## Ti2Mo (C2/m)
DFT-r2SCAN results
ΔE_hull: 0.0 meV/atom
E_coh per atom: 5.09 eV/atom
density of states at the Fermi level: 1.00 per eV per atom
unrenormalized Sommerfeld coefficient γ_0: 7.11 mJ/(mol K²)
volumetric mass density: 6.50 g/cm3

## VPt3 (Pmmn, no. 59)
PBEsol+DMFT results
Sommerfeld parameter γ: 11.484 mJ/(mol K²)

## Hf6CuP2 (P-62m, no. 189)
DFT-r2SCAN results
ΔE_hull: 63 meV/atom
E_coh per atom: 6.15 eV/atom
density of states at the Fermi level: 0.66 per eV per atom
unrenormalized Sommerfeld coefficient γ_0: 13.95 mJ/(mol K²)
volumetric mass density: 12.17 g/cm3
SOC-corrected formation energy: -0.727 eV/atom

## Ta2NbC2 (C2/c, no. 15)
DFT-r2SCAN results
ΔE_hull: 52 meV/atom
E_coh per atom: 8.17 eV/atom
density of states at the Fermi level: 0.33 per eV per atom
unrenormalized Sommerfeld coefficient γ_0: 3.90 mJ/(mol K²)
volumetric mass density: 12.27 g/cm3
SOC-corrected formation energy: -0.653 eV/atom

## CuSn with Ag substituted for 5 of the 10 Cu atoms and Al for 1 of the 10 Sn atoms
DFT-r2SCAN results
remark: it fails the test of stability
volume change relative to the constituent elements: 0.123 %
formation enthalpy: -0.00326 eV/atom
formation energy relative to competing phases: 0.053 eV/atom

## V7Se12 (C2/m, no. 12)
r2SCAN+rVV10 results
ΔE_hull: 66 meV/atom
E_coh per atom: 4.40 eV/atom
density of states at the Fermi level: 0.30 per eV per atom
unrenormalized Sommerfeld coefficient γ_0: 13.3 mJ/(mol K²)
volumetric mass density: 5.79 g/cm3

## MAX-phase Mo2GaC
DFT-r2SCAN results
isochoric molar heat capacity at 50 K: 18.4 J/(mol K)
isochoric molar heat capacity at 100 K: 47.6 J/(mol K)
isochoric molar heat capacity at 200 K: 72.8 J/(mol K)
isochoric molar heat capacity at 298 K: 84.0 J/(mol K)
isochoric molar heat capacity at 600 K: 94.8 J/(mol K)
isochoric molar heat capacity at 1000 K: 98.0 J/(mol K)

## La3RuSi3 (C2/m, no. 12)
DFT-r2SCAN results
ΔE_hull: 44 meV/atom
E_coh per atom: 5.37 eV/atom
density of states at the Fermi level: 0.42 per eV per atom
unrenormalized Sommerfeld coefficient γ_0: 6.93 mJ/(mol K²)
volumetric mass density: 6.01 g/cm3

## ScTaP2 (R3m, no. 160)
DFT-r2SCAN results
ΔE_hull: 84 meV/atom
E_coh per atom: 5.97 eV/atom
density of states at the Fermi level: 0.03 per eV per atom
unrenormalized Sommerfeld coefficient γ_0: 0.28 mJ/(mol K²)
volumetric mass density: 6.98 g/cm3
SOC-corrected formation energy: -1.271 eV/atom

## CaLa4Si3O13 (P63)
DFT-r2SCAN results
S_vib(50 K): 29 J/(mol K)
S_vib(100 K): 113 J/(mol K)
S_vib(200 K): 281 J/(mol K)
S_vib(298 K): 420 J/(mol K)
S_vib(600 K): 722 J/(mol K)
S_vib(1000 K): 974 J/(mol K)

## HfZr6Ti2 (P6/mmm, no. 191)
DFT-r2SCAN results
ΔE_hull: 52 meV/atom
E_coh per atom: 5.50 eV/atom
density of states at the Fermi level: 0.89 per eV per atom
unrenormalized Sommerfeld coefficient γ_0: 18.81 mJ/(mol K²)
volumetric mass density: 7.07 g/cm3
SOC-corrected formation energy: 0.041 eV/atom

## Ti2CoPd9 (P4/mmm)
DFT-r2SCAN results
ΔE_hull: 27 meV/atom
E_coh per atom: 4.70 eV/atom
density of states at the Fermi level: 0.59 per eV per atom
unrenormalized Sommerfeld coefficient γ_0: 16.7 mJ/(mol K²)
volumetric mass density: 10.52 g/cm3

## EuPdP (P63/mmc, no. 194)
DFT-r2SCAN results
ΔE_hull: 0.0 meV/atom
E_coh per atom: 4.44 eV/atom
density of states at the Fermi level: 1.26 per eV per atom
unrenormalized Sommerfeld coefficient γ_0: 8.88 mJ/(mol K²)
volumetric mass density: 7.76 g/cm3

## PdPtB (P2/m, no. 10)
DFT-r2SCAN results
ΔE_hull: 0.0 meV/atom
E_coh per atom: 5.64 eV/atom
density of states at the Fermi level: 0.24 per eV per atom
unrenormalized Sommerfeld coefficient γ_0: 1.65 mJ/(mol K²)
volumetric mass density: 13.39 g/cm3
SOC-corrected formation energy: -0.293 eV/atom

## Ti6CoSe2 (P-62m, no. 189)
DFT-r2SCAN results
ΔE_hull: 8 meV/atom
E_coh per atom: 4.91 eV/atom
density of states at the Fermi level: 0.62 per eV per atom
unrenormalized Sommerfeld coefficient γ_0: 13.05 mJ/(mol K²)
volumetric mass density: 6.04 g/cm3

## amorphous Al2O3–SiO2–BaO–SrO (55 mol% Al2O3, 24.8 mol% SiO2, 12.4 mol% BaO, 7.8 mol% SrO)
r2SCAN+rVV10 results
remark: a learned potential made the glass
S_vib(300 K): 1.85 k_B per atom
energy of zero-point motion: 88.9 meV/atom